Simulation summary

Q: What does DFT (r2SCAN) give for trigonal Lu2HfH2O4 (P-3m1)?
A: The net magnetic moment is 0.00 μB per atom.